Calculated properties

Compound & Space group & Case & Functional & Result \\
\hline
Ba$_2$GaSe$_3$ & Cmce, orthorhombic & - & DFT-r2SCAN & mass density 4.60 g/cc; decomposition energy ΔE$_d$ (compound minus competing phases) 35 meV per atom; cohesive energy 4.21 eV atom⁻¹ \\
Ge$_3$SeS$_2$ (001) surface & P2$_1$/m, monoclinic & top layer S, then Ge, from the bulk band edges & DFT-HSE06 & surface electron affinity (EA) 4.27 eV \\